Calculated properties

CdCN2 in R-3m, S on N's site by r²SCAN with HSE06 band edges => zero phonon line (hole capture at charge -1) 1.99 eV, relaxation energy (hole capture at charge -1) 1.40 eV, mean phonon energy (hole capture at charge -1) 25 meV, lower bound on the Huang Rhys factor (hole capture at charge -1) 56.5, classical barrier to nonradiative capture (hole capture at charge -1) 0.06 eV
Y2NiMnO6 in C2/m by r²SCAN+U => mean Bader basin volume (Y) 12.4 Å³, mean Bader basin volume (Ni) 8.1 Å³, mean Bader basin volume (Mn) 6.5 Å³, mean Bader basin volume (O) 11.6 Å³
Ir(111) on LaOCl(001) (matlockite structure) by r²SCAN+rVV10 (remark: this method failed a lab check: a work of adhesion's change between two substrates) => work of separation 0.60 J/m², work of adhesion (at most twice the metal's surface energy) 0.60 J/m², contact angle 142 degrees
Pm-3m PrHg(110) on Fm-3m RbF(100) by r²SCAN+rVV10 (remark: this method failed a lab check: work of separation) => work of separation 0.387 J/m²
Cs$_{2}$NpI$_{5}$Br in I4mm by r²SCAN+U => band centre from the valence band top (filled shells, I 5p) -1.17 eV, electrons per atom (filled shells, Br 4p) 5.4, band centre from the valence band top (filled shells, Br 4p) -1.86 eV
ordered Sr$_{0.5}$Ca$_{0.5}$Ga$_{2}$ in F-43m by r²SCAN+SOC (remark: doubtful) => density of states within about 0.4 eV of the Fermi level 0.501 states/eV per atom
BaCaO2 in Pnma by r2SCAN meta-GGA => formation energy -2.93 eV per atom
cobalt titanium tantalum oxide (CoTi$_{3}$TaO$_{10}$) in C2/m by r2SCAN meta-GGA => bulk modulus 197 GPa
Y$_{3}$Rh$_{2}$Cu intermetallic in P-3m1 by r2SCAN meta-GGA => plasma frequency 4.31 eV, rms Fermi velocity 5.56 ×10⁵ m/s, resistivity times mean free path 15.6 ×10⁻¹⁶ Ω m², lowest plasma frequency 4.23 eV, highest plasma frequency 4.35 eV, resistivity times mean free path along best axis 15.3 ×10⁻¹⁶ Ω m²
rubidium strontium yttrium chloride (RbSrYCl$_{6}$) in P-31c by r²SCAN+rVV10 => quadrupole coupling size (Cl) 6.10 MHz, highest NQR line (Cl) 3.38 MHz
Pm-3m TaIr3(110) on R-3m La2GeI2(0001) by r²SCAN+rVV10 => shortest distance across 2.65 Å, interface dipole 0.10 eV
ordered Al$_{0.6}$Ga$_{0.4}$P$_{0.2}$As$_{0.8}$ in Imm2 by DFT-LDA (remark: doubtful) => mean electron effective mass 0.10 electron masses
Ba$_{8}$RhAs$_{3}$I$_{4}$ in R-3m by r²SCAN+rVV10 => energy above hull 0.0 meV/atom, cohesive energy 3.97 eV/atom, density 5.00 g/cm³, formation energy with spin-orbit coupling -1.552 eV/atom
ordered CaAu$_{2}$Ga$_{1.5}$Al$_{0.5}$ in P-4m2 by r2SCAN meta-GGA => volume 20.2 Å³ per atom
CaCu$_{2}$Zn$_{2}$ intermetallic in I4/mmm by HSE12s => theoretical band gap 0.00 eV
cesium scandium neptunium selenide (Cs$_{3}$ScNp$_{2}$Se$_{6}$) in C2/m by HSE06 hybrid DFT => theoretical least direct gap 1.66 eV
rubidium platinum selenide (Rb$_{2}$Pt$_{3}$Se$_{4}$) in Fmmm by r²SCAN+rVV10 shifted to the HSE06 gap => refractive index at long wavelengths 2.68, electronic permittivity 7.18, refractive index at 589 nm 3.12, birefringence at long wavelengths 0.036, birefringence at 589 nm 0.404, onset of direct absorption at 1 per μm 2.05 eV
magnesium platinum indium phosphide (MgPt$_{7}$In$_{2}$P$_{2}$) in I4/mmm by r2SCAN meta-GGA => plasma frequency 3.89 eV, rms Fermi velocity 5.46 ×10⁵ m/s, resistivity times mean free path 19.4 ×10⁻¹⁶ Ω m², lowest plasma frequency 3.05 eV, highest plasma frequency 4.25 eV, resistivity times mean free path along best axis 16.5 ×10⁻¹⁶ Ω m²
Hf4Ni3Pt in Pmm2 by r2SCAN meta-GGA => elastic constant (C11) 216 GPa, elastic constant (C12) 146 GPa, elastic constant (C13) 120 GPa, elastic constant (C22) 241 GPa, elastic constant (C23) 143 GPa, elastic constant (C33) 255 GPa
potassium beryllium indium fluoride (KBe$_{2}$InF$_{8}$) in C2/m by r2SCAN meta-GGA => electrons per atom (filled shells, K 3p) 6.0, band centre from the valence band top (filled shells, K 3p) -9.11 eV, electrons per atom (filled shells, In 5s) 0.4, band centre from the valence band top (filled shells, In 5s) -5.40 eV, electrons per atom (filled shells, In 5p) 0.5, band centre from the valence band top (filled shells, In 5p) -3.69 eV
BaAu$_{2}$Sn$_{2}$ intermetallic in P4/nmm by r2SCAN meta-GGA => mean Bader charge (Ba) 1.32 e, mean Bader charge (Au) -0.97 e, mean Bader charge (Sn) 0.31 e
C2/m NbAs2(001) on Fddd TiSi2(001), fit 2 by r²SCAN+rVV10 => work of separation 3.34 J/m², shortest distance across 2.55 Å, contact potential 0.405 eV
Cs$_{2}$NbSeBr$_{5}$ in I4mm by r²SCAN+rVV10 shifted to the HSE06 gap => refractive index at 589 nm (across c) 2.21, refractive index at 589 nm (along c) 2.48
La$_{2}$NiGa$_{3}$ intermetallic in Fmmm by r2SCAN meta-GGA => mean Bader charge (La) 1.47 e, mean Bader charge (Ni) -0.76 e, mean Bader charge (Ga) -0.73 e
Al$_{2}$Te$_{2}$Se in Imm2 by diffusion Monte Carlo on cohesion (with LDA's fixed nodes) => cohesive energy by diffusion Monte Carlo 3.64 eV per atom
CaSn intermetallic in Cmcm by PBEsol+SOC => superconducting gap 0.032 meV, London penetration depth 76 nm, coherence length 2000 nm, Sommerfeld coefficient with phonon enhancement 3.8 mJ/(K² mol of formula units), states of both spins at Fermi level 0.58 per eV per atom, plasma energy 3.1 eV
TbAl$_{4}$ intermetallic in Imma, (100) facet, outermost layer TbAl$_{4}$, subsurface TbAl$_{4}$ by r2SCAN meta-GGA => work function 3.99 eV
magnesium zirconium tantalum oxide (MgZrTa$_{2}$O$_{8}$) in P2, F$_{O}$ center (site 2 of 4), substituted fraction x = 1/16 by optB88-vdW => net spin moment of the cell 1 μB, largest spin moment on one atom 0.429 μB
CuGaSe2 in I-42d by dielectric-dependent hybrid r²SCAN => theoretical band gap with spin-orbit coupling 1.35 eV [expt.: band gap 1.68 eV (bulk)]
potassium indium oxide (KInO$_{2}$) in P6$_{3}$/mmc by HSE06 hybrid DFT => formation energy -1.59 eV per atom
zinc beryllium sulfide (Zn$_{3}$BeS$_{4}$) in I-42m, 600 K by r2SCAN meta-GGA => frequency below which heat is carried (50%) 49 cm-1, frequency below which heat is carried (90%) 95 cm-1
Mg$_{2}$SbO$_{2}$(AsO$_{4}$) in Cmcm, antimony-121 Mössbauer spectra by r2SCAN meta-GGA => isomer shift against InSb (Sb) -4.44 mm/s, quadrupole coupling (Sb) 12.61 mm/s, field gradient Vzz (Sb) -28.8 ×10²¹ V/m², field gradient's asymmetry (Sb) 0.20